Simulation summary

1. 2H-SiC, +3% biaxial strain parallel to (10-10): PET-OMAD-S (machine-learned potential) energy relative to the unstrained cell 29.24 meV/atom, mean in-plane stress, positive in tension 14.40 GPa
2. B2AsN (space group #115): SCAN volume 9.5 Å³ per atom